With r2SCAN+U, we obtain for NaMnCrF6 (#150) an electron density-of-states effective mass of 19 m_e, a 300 K effective density of conduction-band states NC of 2.1e+21 per cm³, an E(next same-spin CB) − E(lowest CB) of 0.00 eV, a ΔE from CBM to opposite-spin CBM of 0.19 eV, a mh* of 22 m_e and a density of states effective mass of holes of 9.8 m_e.

Calculations on MgIrAl2 (P42/mnm) with HSE06 yield a V/N of 18 Å^3/atom.

Calculations on Ca2ZnAl6 (#12) with r2SCAN+SOC yield a mean density of states in a window of roughly ±0.2 eV centred on EF of 0.345 states/eV per atom.

Calculations on Ga2AlTe3 (#12) (T/K = 300) with r2SCAN+rVV10 yield a phonon thermal conductivity along the a axis of 2.0 W m⁻¹ K⁻¹, a κ_lat (b axis) of 10 W m⁻¹ K⁻¹ and a lattice thermal conductivity along the c axis of 2.5 W m⁻¹ K⁻¹.